DFT results

- Sc4Ag3Sn (space group P4/mmm): r2SCAN (remark: metallic, and in good metals electrons carry most of the heat) Pugh's ductility index (B/G) 2.49, longitudinal speed of sound 4.60 km s⁻¹, shear wave velocity 2.35 km s⁻¹, average speed of sound 2.63 km s⁻¹, Debye temperature θD 286 K, lower limit of lattice thermal conductivity 0.69 W/(m·K)
- yttrium orthoaluminate (YAlO3) (space group P6_3cm, No. 185): r2SCAN density ρ 4.66 g/cc, signed distance to the hull of all other phases (positive above) 98 meV/atom, crystal binding energy relative to isolated atoms 6.79 eV/atom [expt.: YAlO3 (Pnma): density = 5.37 g/cm³ (298 K, Ce-activated)]
- ordered BeS0.5Te0.5 (space group I-42d, No. 122): PBEsol single-crystal elastic constant C13 51.80 GPa, single-crystal elastic constant C33 125.2 GPa, single-crystal elastic constant C44 65.57 GPa, VRH Poisson's ratio 0.222, aggregate compressional wave velocity VP 5.902 km s⁻¹, transverse elastic wave velocity in the polycrystal 3.530 km s⁻¹
- Rb2AgBF6 (space group P1, No. 1): r2SCAN E above hull 34 meV/atom, crystal binding energy relative to isolated atoms 4.31 eV/atom, density ρ 3.93 g/cc